| crystal | space group | system | method | remark | result |
|---|---|---|---|---|---|
| Ca3Mg2Sn4 | C2/m | 119Sn Mössbauer effect | DFT (r2SCAN) | - | average Mössbauer isomer shift (IS) referenced to CaSnO3 or SnO2 1.98 mm/s |
| InGaAl2O6 | C2/c | electrons | HSE06 + spin-orbit coupling | - | Seebeck coefficient α for a doping density of 1e+18/cm³ at 600 K -453 μV K⁻¹; Seebeck coefficient α for a doping density of 1e+19/cm³ at 600 K -260 μV K⁻¹; Seebeck coefficient α for a doping density of 1e+20/cm³ at 600 K -97 μV K⁻¹ |
| AgNbN2 | R-3m | - | RPA@r2SCAN | - | E_form -0.31 eV per atom |
| K3LiU2Te6 | C2/m | - | r2SCAN+rVV10 | - | on-site magnetic moment m_U 2.23 μ_B |
| TaCo2B2 | I4/mmm | - | DFT (r2SCAN) | - | ε_1 at 633 nm -1.7; imaginary relative permittivity (2nk) at 633 nm 23 |
| LaScPt2 | Amm2 | - | DFT (r2SCAN) | - | ρλ along the worst axis 30.3 ×10⁻¹⁶ Ω m² |
| Pb2OsO6 | P21/c | - | DFT (r2SCAN) | - | electronic density of states at the Fermi level N(E_F) 0.008 per eV per atom |
| Ca3PtGa3Ge2 | P-62m | - | DFT (r2SCAN) | - | Ge 4s PDOS per atom integrated over occupied states 1.5; normalized first moment of the occupied Ge 4s projected density of states about E_F -8.14 eV; Ge 4p PDOS per atom integrated over occupied states 3.5; normalized first moment of the occupied Ge 4p projected density of states about E_F -1.97 eV |
| Ba3LaSn2O9 | P-3m1 | Al substituting for Sn, 1 in 4 | vdW-DF2 | doubtful: it includes the strain energy of another functional's geometry | energy of substitution -2.31 eV |
| K2U3WO12 | P-1 | - | r2SCAN+U | - | V/N 18.7 Å3/atom |
| ZnIn2Se4 | R3m | - | r2SCAN+rVV10 | - | effective mass of electrons 0.11 mₑ |
| Sc6MnAs2 | - | slab model of the (10-10) surface, about 12 Å thick (on the ordered crystal's own axes), with La for the outermost Sc | DFT (r2SCAN) | - | calculated E_g 0.00 eV |
| NaGaTe2 | I4/mcm | - | r2SCANh | - | ε_∞ 7.51; frequency of the softest optical mode at the Brillouin-zone center 55 cm⁻¹; highest phonon frequency at Γ with the non-analytical term correction 235 cm⁻¹ |
| Ba2SrGa2As4 | C2/m | electrons in the conduction band | HSE06 + spin-orbit coupling | - | Seebeck coefficient α for a doping density of 1e+18/cm³ at 300 K -462 μV K⁻¹; Seebeck coefficient α for a doping density of 1e+19/cm³ at 300 K -270 μV K⁻¹; Seebeck coefficient α for a doping density of 1e+20/cm³ at 300 K -109 μV K⁻¹; Seebeck coefficient α for a doping density of 1e+21/cm³ at 300 K -11 μV K⁻¹ |
| Ag3UBr2F6 | C2/m | - | r2SCAN+U | - | spontaneous magnetization 0.048 T |
| double perovskite Sr2FeIrO6 | C2/m | - | r2SCAN+U | has imaginary modes; without LO-TO splitting | top zone-centre optical mode 765 cm⁻¹ |
| AgNi2GaF8 | Cmmm | - | r2SCAN+U | without LO-TO splitting | top zone-centre optical mode 563 cm⁻¹ |
| shandite-type Ni3In2Se2 | - | - | DFT (r2SCAN) | - | bare Drude plasma energy 3.16 eV; minimum unscreened plasma energy over polarizations 2.49 eV; total solar absorptance of an opaque surface 52 %; luminous transmittance T_lum for a 10 nm thin film 34 %; absorptive part ε_2 of the interband dielectric function averaged from 800 to 2500 nm 18 |
| Eu2GeMoO8 | I-4 | - | DFT (r2SCAN) | - | nearest-neighbour bond length d(Ge–O) 1.78 Å; nearest-neighbour bond length d(Mo–O) 1.78 Å; nearest-neighbour bond length d(Eu–O) 2.39 Å |
| ZnIn2Te2Se2 | P1 | - | r2SCAN and r2SCAN+rVV10 | - | refractive index for light polarized at θ = 46° from z and φ = 108° from x 2.768; refractive index for light polarized at θ = 78° from z and φ = 7° from x 2.779; refractive index for light polarized at θ = 46° from z and φ = −95° from x 2.881 |
| In4NPAs2 | P-4m2 | - | DFT (PBEsol) | - | wavenumber of the lowest-lying optical phonon at the Brillouin zone centre (negative if imaginary) 40.87 cm⁻¹; reflectivity R(λ = 589 nm) 34.69 %; index of refraction n for 589 nm light 3.633; optical constant k at λ = 589 nm 0.887; index of refraction n for 193 nm light 1.203; optical constant k at λ = 193 nm 2.426 |
| Ti3Nb3B4 | Amm2 | - | DFT (r2SCAN) | - | shortest B–B distance 1.80 Å; nearest-neighbour bond length d(Ti–B) 2.41 Å; nearest-neighbour bond length d(Nb–B) 2.42 Å |
| AuGeTe | Pca21 | - | DFT (r2SCAN) | - | ε_1 at 633 nm -0.83; imaginary relative permittivity (2nk) at 633 nm 27 |
| C8H10BrNO | P-1 | - | r2SCAN+rVV10 | - | elastic constant C11 25.9 GPa; elastic constant C12 13.7 GPa; elastic constant C13 12.9 GPa; elastic constant C22 27.1 GPa; elastic constant C23 16.4 GPa; elastic constant C33 31.2 GPa |
| HfGeC6 | P63mc | - | DFT (r2SCAN) | - | maximum thickness-mode coupling k_t² for longitudinal bulk acoustic waves 1.7 %; d_33,max 1.2 pC/N; highest longitudinal piezoelectric stress constant 0.48 C/m²; highest e31,f of a substrate-clamped film 0.38 C/m²; maximum longitudinal piezoelectric voltage coefficient 11.1 mV m/N; largest ratio of the squared effective piezoelectric coefficient e31,f to the absolute permittivity 1.1 GPa |
| baddeleyite (ZrO2) | - | F_O–Mg_Zr center | hybrid DFT (HSE06) | the host may rearrange around F_O–Mg_Zr(+1) | magnetic moment (q = +1) 0 μ_B |
| MgCdHg4S6 | Cm | +0.8% uniaxial strain along [100] | hybrid DFT (HSE06) | - | cell parameter a 7.257 Å; lattice parameter b 12.42 Å; c 6.774 Å; D_calc 6.153 g cm⁻³; average nearest-neighbor distance ⟨d_NN⟩ 2.517 Å; minimum distance from S to its nearest neighbors 2.456 Å |
| Nb5VRh2 | P-4m2 | - | DFT (r2SCAN) | - | Fermi-level DOS projected onto Nb 4d orbitals (per eV per Nb atom) 0.48; Fermi-level DOS projected onto V 3d orbitals (per eV per V atom) 1.01; Fermi-level DOS projected onto Rh 4d orbitals (per eV per Rh atom) 0.36 |
| W2FeB2 (110) | P4/mbm | terminated by W over 2 Fe | DFT (r2SCAN) | - | workfunction 4.64 eV |
| Fm-3m CaF2(111) on R-3m KLaO2(0001) | - | - | r2SCAN+rVV10 | - | separation work 0.205 J/m2; minimum interfacial distance 2.94 Å; interface dipole Δ 0.393 eV |
| Ba3Hf2TiO9 | P-3m1 | - | DFT (r2SCAN) | - | Ba-projected mean phonon frequency 109 cm⁻¹; Hf-projected mean phonon frequency 164 cm⁻¹; Ti-projected mean phonon frequency 292 cm⁻¹; O-projected mean phonon frequency 380 cm⁻¹ |
| La4SiSbSe2 | P2/m | - | r2SCAN+rVV10 | - | elastic constant C11 108 GPa; elastic constant C12 34.3 GPa; elastic constant C13 47.1 GPa; elastic constant C22 113 GPa; elastic constant C23 49.0 GPa; elastic constant C33 99.4 GPa |